Computed values

Within r²SCAN, LaRh₃B₂ [P6/mmm] is found to have a (1/ρ)(dρ/dT) at 300 K of 0.37 % per K, a ρ(77 K) of 5.6 μΩ·cm, a ρ_wire (8 nm, 300 K, best of three axes) of 18 μΩ·cm, a current-weighted average electron MFP ⟨ℓ⟩ at 300 K of 4.6 nm, a transport relaxation time τ_tr (Drude model, 300 K) of 5.8 fs and an electronic thermal conductivity κ_e at 300 K estimated using the Wiedemann-Franz law of 23 W/mK.
Within r²SCAN, molybdenum monoboride [I4₁/amd] is found to have a (1/ρ)(dρ/dT) at 300 K of 0.43 % per K, a ρ(77 K) of 1.1 μΩ·cm, a ρ_wire (8 nm, 300 K, best of three axes) of 24 μΩ·cm, a current-weighted average electron MFP ⟨ℓ⟩ at 300 K of 8.3 nm, a transport relaxation time τ_tr (Drude model, 300 K) of 12 fs and an electronic thermal conductivity κ_e at 300 K estimated using the Wiedemann-Franz law of 55 W/mK.
Within r²SCAN, Sc₃GeSe₂ [Immm] is found to have a (1/ρ)(dρ/dT) at 300 K of 0.38 % per K, a ρ(77 K) of 2.3 μΩ·cm, a ρ_wire (8 nm, 300 K, best of three axes) of 30 μΩ·cm, a current-weighted average electron MFP ⟨ℓ⟩ at 300 K of 10 nm, a transport relaxation time τ_tr (Drude model, 300 K) of 16 fs and an electronic thermal conductivity κ_e at 300 K estimated using the Wiedemann-Franz law of 37 W/mK.
ErPdIn [P-62m] was studied in r²SCAN, where its (1/ρ)(dρ/dT) at 300 K equals 0.34 % per K, its ρ(77 K) equals 10 μΩ·cm, its ρ_wire (8 nm, 300 K, best of three axes) equals 32 μΩ·cm, its current-weighted average electron MFP ⟨ℓ⟩ at 300 K equals 4.4 nm, its transport relaxation time τ_tr (Drude model, 300 K) equals 6.7 fs and its electronic thermal conductivity κ_e at 300 K estimated using the Wiedemann-Franz law equals 15 W/mK.
Within r²SCAN, NbCuSi₂ [P4/nmm] is found to have a (1/ρ)(dρ/dT) at 300 K of 0.43 % per K, a ρ(77 K) of 2.1 μΩ·cm, a ρ_wire (8 nm, 300 K, best of three axes) of 61 μΩ·cm, a current-weighted average electron MFP ⟨ℓ⟩ at 300 K of 18 nm, a transport relaxation time τ_tr (Drude model, 300 K) of 35 fs and an electronic thermal conductivity κ_e at 300 K estimated using the Wiedemann-Franz law of 27 W/mK.
Within r²SCAN, α-thorium is found to have a (1/ρ)(dρ/dT) at 300 K of 0.34 % per K, a ρ(77 K) of 2.8 μΩ·cm, a ρ_wire (8 nm, 300 K, best of three axes) of 21 μΩ·cm, a current-weighted average electron MFP ⟨ℓ⟩ at 300 K of 6.0 nm, a transport relaxation time τ_tr (Drude model, 300 K) of 7.4 fs and an electronic thermal conductivity κ_e at 300 K estimated using the Wiedemann-Franz law of 58 W/mK.
PrRuGe [P4/nmm] was studied in r²SCAN, where its (1/ρ)(dρ/dT) at 300 K equals 0.35 % per K, its ρ(77 K) equals 11 μΩ·cm, its ρ_wire (8 nm, 300 K, best of three axes) equals 65 μΩ·cm, its current-weighted average electron MFP ⟨ℓ⟩ at 300 K equals 2.9 nm, its transport relaxation time τ_tr (Drude model, 300 K) equals 7.5 fs and its electronic thermal conductivity κ_e at 300 K estimated using the Wiedemann-Franz law equals 12 W/mK.
Within r²SCAN, breithauptite (nickel antimonide) [P6₃/mmc] is found to have a (1/ρ)(dρ/dT) at 300 K of 0.36 % per K, a ρ(77 K) of 1.4 μΩ·cm, a ρ_wire (8 nm, 300 K, best of three axes) of 22 μΩ·cm, a current-weighted average electron MFP ⟨ℓ⟩ at 300 K of 13 nm, a transport relaxation time τ_tr (Drude model, 300 K) of 14 fs and an electronic thermal conductivity κ_e at 300 K estimated using the Wiedemann-Franz law of 88 W/mK.
TiGa₂ [I4₁/amd] was studied in r²SCAN, where its (1/ρ)(dρ/dT) at 300 K equals 0.38 % per K, its ρ(77 K) equals 2.5 μΩ·cm, its ρ_wire (8 nm, 300 K, best of three axes) equals 37 μΩ·cm, its current-weighted average electron MFP ⟨ℓ⟩ at 300 K equals 10 nm, its transport relaxation time τ_tr (Drude model, 300 K) equals 19 fs and its electronic thermal conductivity κ_e at 300 K estimated using the Wiedemann-Franz law equals 35 W/mK.
HfTiN₂ [P4/mmm] was studied in PBEsol + SOC, where its (1/ρ)(dρ/dT) at 300 K equals 0.40 % per K, its ρ(77 K) equals 2.2 μΩ·cm, its ρ_wire (8 nm, 300 K, best of three axes) equals 22 μΩ·cm, its current-weighted average electron MFP ⟨ℓ⟩ at 300 K equals 3.6 nm, its transport relaxation time τ_tr (Drude model, 300 K) equals 4.1 fs and its electronic thermal conductivity κ_e at 300 K estimated using the Wiedemann-Franz law equals 39 W/mK.
HfRhIrZn [F4̄3m] was studied in PBEsol + SOC, where its (1/ρ)(dρ/dT) at 300 K equals 0.35 % per K, its ρ(77 K) equals 2.1 μΩ·cm, its ρ_wire (8 nm, 300 K, best of three axes) equals 82 μΩ·cm, its current-weighted average electron MFP ⟨ℓ⟩ at 300 K equals 45 nm, its transport relaxation time τ_tr (Drude model, 300 K) equals 63 fs and its electronic thermal conductivity κ_e at 300 K estimated using the Wiedemann-Franz law equals 62 W/mK.
Er₂CdGe₂ [P4/mbm] was studied in r²SCAN, where its (1/ρ)(dρ/dT) at 300 K equals 0.35 % per K, its ρ(77 K) equals 6.7 μΩ·cm, its ρ_wire (8 nm, 300 K, best of three axes) equals 46 μΩ·cm, its current-weighted average electron MFP ⟨ℓ⟩ at 300 K equals 9.1 nm, its transport relaxation time τ_tr (Drude model, 300 K) equals 14 fs and its electronic thermal conductivity κ_e at 300 K estimated using the Wiedemann-Franz law equals 20 W/mK.
YCu₂Si₂ [I4/mmm] was studied in r²SCAN, where its (1/ρ)(dρ/dT) at 300 K equals 0.39 % per K, its ρ(77 K) equals 1.2 μΩ·cm, its ρ_wire (8 nm, 300 K, best of three axes) equals 26 μΩ·cm, its current-weighted average electron MFP ⟨ℓ⟩ at 300 K equals 17 nm, its transport relaxation time τ_tr (Drude model, 300 K) equals 19 fs and its electronic thermal conductivity κ_e at 300 K estimated using the Wiedemann-Franz law equals 74 W/mK.
La5Sb3Br [P63/mcm] was studied in r²SCAN, where its (1/ρ)(dρ/dT) at 300 K equals 0.34 % per K, its ρ(77 K) equals 16 μΩ·cm, its ρ_wire (8 nm, 300 K, best of three axes) equals 54 μΩ·cm, its current-weighted average electron MFP ⟨ℓ⟩ at 300 K equals 4.7 nm, its transport relaxation time τ_tr (Drude model, 300 K) equals 12 fs and its electronic thermal conductivity κ_e at 300 K estimated using the Wiedemann-Franz law equals 9.4 W/mK.
HfNi₂Si₂ [I4/mmm] was studied in PBEsol + SOC, where its (1/ρ)(dρ/dT) at 300 K equals 0.38 % per K, its ρ(77 K) equals 1.8 μΩ·cm, its ρ_wire (8 nm, 300 K, best of three axes) equals 17 μΩ·cm, its current-weighted average electron MFP ⟨ℓ⟩ at 300 K equals 8.7 nm, its transport relaxation time τ_tr (Drude model, 300 K) equals 14 fs and its electronic thermal conductivity κ_e at 300 K estimated using the Wiedemann-Franz law equals 61 W/mK.
Within r²SCAN, CaAuAl [Pnma] is found to have a (1/ρ)(dρ/dT) at 300 K of 0.36 % per K, a ρ(77 K) of 3.1 μΩ·cm, a ρ_wire (8 nm, 300 K, best of three axes) of 31 μΩ·cm, a current-weighted average electron MFP ⟨ℓ⟩ at 300 K of 11 nm, a transport relaxation time τ_tr (Drude model, 300 K) of 16 fs and an electronic thermal conductivity κ_e at 300 K estimated using the Wiedemann-Franz law of 38 W/mK.
Within r²SCAN, AlB2-type magnesium diboride is found to have a (1/ρ)(dρ/dT) at 300 K of 0.64 % per K, a ρ(77 K) of 0.083 μΩ·cm, a ρ_wire (8 nm, 300 K, best of three axes) of 18 μΩ·cm, a current-weighted average electron MFP ⟨ℓ⟩ at 300 K of 18 nm, a transport relaxation time τ_tr (Drude model, 300 K) of 15 fs and an electronic thermal conductivity κ_e at 300 K estimated using the Wiedemann-Franz law of 110 W/mK.
Rh6Sn5B2 [P-62m] was studied in PBEsol + SOC, where its (1/ρ)(dρ/dT) at 300 K equals 0.37 % per K, its ρ(77 K) equals 3.3 μΩ·cm, its ρ_wire (8 nm, 300 K, best of three axes) equals 48 μΩ·cm, its current-weighted average electron MFP ⟨ℓ⟩ at 300 K equals 12 nm, its transport relaxation time τ_tr (Drude model, 300 K) equals 22 fs and its electronic thermal conductivity κ_e at 300 K estimated using the Wiedemann-Franz law equals 35 W/mK.
Within PBEsol + SOC, YAu [Cmcm] is found to have a (1/ρ)(dρ/dT) at 300 K of 0.35 % per K, a ρ(77 K) of 6.3 μΩ·cm, a ρ_wire (8 nm, 300 K, best of three axes) of 35 μΩ·cm, a current-weighted average electron MFP ⟨ℓ⟩ at 300 K of 6.2 nm, a transport relaxation time τ_tr (Drude model, 300 K) of 12 fs and an electronic thermal conductivity κ_e at 300 K estimated using the Wiedemann-Franz law of 23 W/mK.
Within PBEsol + SOC, hexagonal Ni₃Sn is found to have a (1/ρ)(dρ/dT) at 300 K of 0.37 % per K, a ρ(77 K) of 1.6 μΩ·cm, a ρ_wire (8 nm, 300 K, best of three axes) of 13 μΩ·cm, a current-weighted average electron MFP ⟨ℓ⟩ at 300 K of 13 nm, a transport relaxation time τ_tr (Drude model, 300 K) of 28 fs and an electronic thermal conductivity κ_e at 300 K estimated using the Wiedemann-Franz law of 66 W/mK.
delta′-niobium nitride was studied in r²SCAN, where its (1/ρ)(dρ/dT) at 300 K equals 0.46 % per K, its ρ(77 K) equals 1.2 μΩ·cm, its ρ_wire (8 nm, 300 K, best of three axes) equals 31 μΩ·cm, its current-weighted average electron MFP ⟨ℓ⟩ at 300 K equals 16 nm, its transport relaxation time τ_tr (Drude model, 300 K) equals 29 fs and its electronic thermal conductivity κ_e at 300 K estimated using the Wiedemann-Franz law equals 41 W/mK.
Within r²SCAN, scandium digermanide [Cmcm] is found to have a (1/ρ)(dρ/dT) at 300 K of 0.36 % per K, a ρ(77 K) of 2.9 μΩ·cm, a ρ_wire (8 nm, 300 K, best of three axes) of 24 μΩ·cm, a current-weighted average electron MFP ⟨ℓ⟩ at 300 K of 7.0 nm, a transport relaxation time τ_tr (Drude model, 300 K) of 8.2 fs and an electronic thermal conductivity κ_e at 300 K estimated using the Wiedemann-Franz law of 38 W/mK.
antiperovskite Sc₃InN was studied in r²SCAN, where its (1/ρ)(dρ/dT) at 300 K equals 0.42 % per K, its ρ(77 K) equals 1.6 μΩ·cm, its ρ_wire (8 nm, 300 K, best of three axes) equals 49 μΩ·cm, its current-weighted average electron MFP ⟨ℓ⟩ at 300 K equals 9.8 nm, its transport relaxation time τ_tr (Drude model, 300 K) equals 26 fs and its electronic thermal conductivity κ_e at 300 K estimated using the Wiedemann-Franz law equals 34 W/mK.
ScB4 [P4/mbm] was studied in r²SCAN, where its (1/ρ)(dρ/dT) at 300 K equals 0.42 % per K, its ρ(77 K) equals 4.0 μΩ·cm, its ρ_wire (8 nm, 300 K, best of three axes) equals 43 μΩ·cm, its current-weighted average electron MFP ⟨ℓ⟩ at 300 K equals 8.8 nm, its transport relaxation time τ_tr (Drude model, 300 K) equals 13 fs and its electronic thermal conductivity κ_e at 300 K estimated using the Wiedemann-Franz law equals 21 W/mK.